{"compound": "Mo4Nb2Ta", "space_group": "R3m", "method": "r²SCAN", "conventional cell volume (hexagonal axes) [Å³]": 358.7, "number of atoms in the cell": 21}
{"compound": "C3Ge3Si2", "space_group": "Pm", "method": "MACE-MPA-0 (machine-learned potential)", "conventional cell volume (Z = 1) [Å³]": 111.3, "volume per atom [Å³]": 13.92}
{"compound": "AlCuPt2", "space_group": "Cmmm", "method": "GGA-PBEsol", "conventional cell volume (8 atoms) [Å³]": 109.3}
{"compound": "AsO8PSc2", "space_group": "I-4m2", "method": "r²SCAN", "conventional cell volume [Å³]": 264.6, "number of atoms in the cell": 24, "volume per atom [Å³]": 11.02}
{"compound": "In2N4SnZn", "space_group": "Pc", "method": "r2SCAN+rVV10", "conventional cell volume [Å³]": 230.1, "number of formula units Z": 2, "volume per atom [Å³]": 14.38}
{"compound": "B6NP3Sb2", "space_group": "P3m1", "method": "GGA-PBEsol", "conventional cell volume [Å³]": 153.1, "number of formula units Z": 1}
{"compound": "TaNiTi2", "space_group": "P4/mmm", "method": "HSE", "conventional cell volume (4 atoms) [Å³]": 62.03, "volume per atom [Å³]": 15.51}
{"compound": "GeInLa", "space_group": "P63/mmc", "method": "PET-OMAD-S (machine-learned potential)", "conventional cell volume [Å³]": 155.4, "number of atoms in the cell": 6, "volume per atom [Å³]": 25.91}
{"compound": "InO3Pb", "space_group": "Pm-3m", "method": "GGA-PBE", "conventional cell volume [Å³]": 76.56, "number of atoms in the cell": 5}
{"compound": "Al3Ge4Ru8Si3", "space_group": "P4/nmm", "method": "r²SCAN", "conventional cell volume (36 atoms) [Å³]": 494.6, "volume per atom [Å³]": 13.74}
{"compound": "AuCu2Te6Y3", "space_group": "P31m", "method": "r²SCAN", "conventional cell volume (12 atoms) [Å³]": 349.1}
{"compound": "Ba5O8SrTi", "space_group": "Immm", "method": "rigid-ion Morse (force field)", "conventional cell volume (Z = 2) [Å³]": 598.8}